DFT results

[HSE06 hybrid DFT] NaBiTi2O6 (R3): magnetic moment = 0.00 μB per formula unit
[r2SCAN meta-GGA] Be2NCl (I-42d): magnetic moment per formula unit = 0.00 μB
[r2SCAN meta-GGA] Ti6Co7Al17 (Fm-3m): magnetic moment = 0.00 μB per formula unit
[OFR2] Ni2PdAl (P4/mmm) (remark: another spin order may be lower): magnetic moment = 0.74 μB per formula unit
[r²SCAN+D4] Cu3Si2Te2O13 (P-1): net moment = 0.00 μB/formula unit
[r2SCAN meta-GGA] RbMnAsO (Pmc21): magnetic moment = 0.00 μB per formula unit
[r²SCAN+U] Y2VO5 (C2/c) (remark: the magnetic order is undecided): magnetic moment = 0.00 μB/formula unit
[r2SCAN meta-GGA] ZrRhSi (Pnma): total magnetic moment per formula unit = 0.00 μB
[r2SCAN meta-GGA] NaZrAu2Sn2 (I-42d): magnetic moment per formula unit = 0.00 μB
[GGA-PBEsol] NiCu5Al4 (P3m1): magnetic moment = 0.21 μB per formula unit
[r²SCAN+U+rVV10] KMnICl2 (P21/m): magnetic moment = 0.00 μB/formula unit
[HSE06 hybrid DFT] Sc2Fe2CSn2 (C2/m) (remark: another spin order may be lower): total magnetic moment = 5.87 μB per formula unit